Task: estimate the DFT-r2SCAN result for KTlUO$_{4}$ in I4mm.
Answer: number of electrons in occupied 6d states per U atom 1.8, occupied U 6d band center relative to the valence band maximum -3.52 eV, number of electrons in occupied 5f states per U atom 2.5, occupied U 5f band center relative to the valence band maximum -2.00 eV, number of electrons in occupied 2p states per O atom 4.6 and occupied O 2p band center relative to the valence band maximum -2.22 eV

Task: estimate the r2SCAN+rVV10 with HSE06 band edges result for Li on Cd's site in CdGa4Sb4Se in R3m (in the growth that favours it most).
Answer: defect formation energy at mid-gap 0.16 eV

Task: estimate the r2SCAN+U ΔSCF, scaled to measurement result for Ca$_{2}$AcPI$_{4}$ in P3m1.
Answer: estimated position of the lowest-energy 4f–5d absorption of trivalent cerium 2.43 eV

Q: What does r2SCAN+rVV10 give for SrLaI$_{4}$ in C2/c?
A: The T$_{vis}$ of a 10 nm film is 89 %, the hyperbolic spectral bandwidth Δ(ħω) is 0.67 eV and the average interband ε₂ between 800 and 2500 nm is 1.1.

Q: What does DFT-r2SCAN give for Fe$_{3}$CoB$_{3}$ in Pnma?
A: The heat of formation is -0.23 eV/atom.

Task: estimate the DFT-PBEsol result for Rb3YCl6 in R-3 (on the lattice of Rb3YBr6).
Answer: frequency of the lowest Γ-point optical mode (negative values denote imaginary frequencies) 40.24 cm⁻¹, average high-frequency dielectric constant 2.292, orientationally averaged refractive index in the long-wavelength limit 1.514 and extraordinary minus ordinary refractive index 0.022

Q: What does DFT-r2SCAN give for YNbSi in P4/nmm?
A: The L* value is 76, the redness (a*) is 0.00, the b* value is -5 and the CIELAB chroma C* is 5.

Q: What does r2SCAN+U+rVV10 give for CsCu2PtCl8 in R-3?
A: The Cu 3d projected DOS at the Fermi level (states/eV per Cu atom) is 1.45, the Pt 5d projected DOS at the Fermi level (states/eV per Pt atom) is 0.21 and the Cl 3p projected DOS at the Fermi level (states/eV per Cl atom) is 0.32.

Task: estimate the DFT-r2SCAN result for Bi$_{3}$O$_{4}$F in C2/c.
Answer: conduction-band density-of-states effective mass 0.76 m0, conduction band effective density of states N$_{c}$ at 300 K 1.7e+19 per cm³, energy separation between the two lowest conduction bands 0.26 eV, effective mass (holes) 2.7 m0, hole density-of-states effective mass 4.7 m0 and effective DOS N$_{v}$ (T = 300 K) 2.6e+20 per cm³

Task: estimate the DFT-r2SCAN result for La$_{2}$Pt$_{4}$AuGe$_{3}$ in P$\bar{4}$m2.
Answer: Re ε$_{r}$ at 633 nm wavelength -1.3 and imaginary relative permittivity (2nk) at 633 nm 11

Q: What does DFT-r2SCAN give for huntite-type DyAl$_{3}$(BO$_{3}$)$_{4}$ (remark: 4f levels left out)?
A: The E_above_hull is 0.0 meV per atom and the calculated density is 4.43 g/cc.

Task: estimate the SevenNet-l3i5 (machine-learned potential) result for Fe$_{5}$PtNi$_{6}$ in Immm.
Answer: heat of formation -0.11 eV/atom

Q: What does DFT-r2SCAN give for SrP$_{6}$N$_{12}$H$_{4}$ in Fmm2?
A: The number of electrons in occupied 3p states per P atom is 1.5, the occupied P 3p band center relative to the valence band maximum is -6.66 eV, the number of electrons in occupied 2p states per N atom is 4.4, the occupied N 2p band center relative to the valence band maximum is -3.48 eV, the number of electrons in occupied 1s states per H atom is 0.4 and the occupied H 1s band center relative to the valence band maximum is -7.20 eV.

Q: What does PBEsol+D3(BJ) give for SrLiAs in P6$_{3}$/mmc?
A: The orientationally averaged effective hole mass (harmonic average) is 0.190 m0, the Voigt–Reuss–Hill shear modulus is 40.60 GPa, the Young's modulus (Voigt–Reuss–Hill average) is 94.95 GPa, the elastic tensor component C$_{11}$ is 112.6 GPa and the elastic tensor component C$_{12}$ is 18.72 GPa.

Q: What does DFT-r2SCAN give for Nb$_{6}$Ru$_{2}$Al in C2/m?
A: The ε$_{2}$^inter(3 eV) is 21 and the ε$_{2}$^inter(5 eV) is 15.

Task: estimate the r2SCAN+rVV10 result for the (001) surface of Sc2Te3 in Fddd (ending in ScTe2 over Sc2Te2, from the bulk band edges).
Answer: VBM depth below vacuum 4.89 eV

Q: What does DFT-r2SCAN give for SrAg$_{3}$Au in I4mm?
A: The second-order elastic constant C$_{11}$ is 70.0 GPa, the second-order elastic constant C$_{12}$ is 53.6 GPa, the second-order elastic constant C$_{13}$ is 62.6 GPa, the second-order elastic constant C$_{33}$ is 99.8 GPa, the second-order elastic constant C$_{44}$ is 19.5 GPa and the second-order elastic constant C$_{66}$ is 20.6 GPa.

Q: What does r2SCAN with HSE06 band edges give for the V$_\text{Mg}$ defect in clinoenstatite-type MgGeO$_{3}$ (on the 4e position, fractional coordinates 0, 0.73, 0.25) (remark: further charges may be stable)?
A: The number of unpaired electrons in the 0 charge state is 2, the number of unpaired electrons in the -1 charge state is 1 and the number of unpaired electrons in the -2 charge state is 0.00.

Task: estimate the DFT-r2SCAN result for YCoB$_{4}$ in Pbam.
Answer: calculated density 5.56 g/cc, decomposition energy (negative if stable) -14 meV per atom, cohesive energy (E$_{coh}$) 6.20 eV/atom and N(E$_{F}$) 0.06 per eV per atom

Task: estimate the r2SCAN+U result for MnScInF$_{6}$ in P312.
Answer: average volume per atom 17.4 A^3/atom

Q: What does DD-RSH-CAM give for the Mn$_\text{B}$ defect in hexagonal BN?
A: The emission FWHM at 300 K for hole capture in charge state -1 is 0.58 eV.

Q: What does DFT-r2SCAN give for Sc$_{2}$ZrRh$_{4}$Zn in R$\bar{3}$m?
A: The average atomic basin volume of scandium from Bader analysis is 9.8 Å^3, the average atomic basin volume of zirconium from Bader analysis is 12.6 Å^3, the average atomic basin volume of rhodium from Bader analysis is 20.6 Å^3 and the average atomic basin volume of zinc from Bader analysis is 13.1 Å^3.

Task: estimate the DFT-r2SCAN result for Na6CaO4 in P63mc.
Answer: heat of formation -1.59 eV/atom

Task: estimate the r2SCAN+rVV10 result for the trigonal selenium(10$\bar{1}$0)/rhombohedral Ba$_{3}$Nb$_{2}$O$_{8}$(0001) interface.
Answer: ideal work of separation 0.34 J/m^2, shortest film–substrate distance 2.83 Å and interface dipole barrier 1.09 eV

Task: estimate the r2SCAN+rVV10 result for YMgSb$_{2}$ in P4/nmm.
Answer: slope of ln(magnetic moment) vs. ln(volume) -0.01 and incompressibility K 59.2 GPa

Task: estimate the DFT-HSE06 result for the F$_\text{i}$ defect in bixbyite In$_{2}$O$_{3}$ in Ia$\bar{3}$ (remark: further charges may be stable).
Answer: ZPL position for electron capture by a center of charge 0 1.75 eV and relaxation energy E$_{rel}$ (electron capture, initial charge 0) 1.58 eV

Task: estimate the HSE06 + spin-orbit coupling result for electrons as charge carriers in RbBe$_{2}$(BO$_{3}$)F$_{2}$ in R32.
Answer: S at carrier concentration 1e+18 cm⁻³ and T = 300 K -416 μV/K, S at carrier concentration 1e+19 cm⁻³ and T = 300 K -224 μV/K and S at carrier concentration 1e+20 cm⁻³ and T = 300 K -74 μV/K

Task: estimate the DFT-r2SCAN result for CaGeF in R$\bar{3}$m.
Answer: per-axis rms displacement of Ca atoms from equilibrium at 0 K 0.052 Å, per-axis rms displacement of Ge atoms from equilibrium at 0 K 0.041 Å and per-axis rms displacement of F atoms from equilibrium at 0 K 0.065 Å

Task: estimate the DFT-r2SCAN result for the (001) surface of Ca$_{2}$Pd$_{2}$In in C2/c (top layer In, then Ca and, on the other side, top layer Ca, then 2 Pd).
Answer: averaged surface energy E$_{surf}$ 1.05 J/m^2 and mean tensile surface stress averaged over in-plane directions 1.1 N/m

Q: What does r2SCAN+rVV10 give for Fd-3m Si(100) on P42/nmc HfO2(001)?
A: The ideal work of separation is 1.36 J/m^2, the shortest film–substrate distance is 1.71 Å and the interface dipole barrier is 0.50 eV.

Task: estimate the DFT-r2SCAN result for Ag3AuTe2 in I4132.
Answer: number of electrons in occupied 5p states per Te atom 4.7 and occupied Te 5p band center relative to the valence band maximum -2.97 eV

Task: estimate the DFT-r2SCAN result for CaMg$_{2}$CdTe$_{3}$Se in Immm.
Answer: heat of formation -1.12 eV/atom